* rhombohedral IrNi2AgO6 (space group R3): DFT (PBEsol) (remark: doubtful) unit cell volume (hexagonal axes) 309.9 Å³, number of formula units Z 3, volume per atom 10.33 Å³
* cubic Fe3PdC (space group Pm-3m): MS-PBEl unit-cell volume 57.49 Å³, number of formula units Z 1, volume per atom 11.50 Å³
* rhombohedral InGaSbAs (space group R3m): PET-OMat-S (machine-learned potential) unit-cell volume (hexagonal axes) 1440 Å³, number of formula units Z 12, volume per atom 29.99 Å³
* monoclinic La3Ni4Si2 (space group C2/m): r2SCAN meta-GGA conventional cell volume 353.7 Å³, number of atoms in the cell 18, volume per atom 19.65 Å³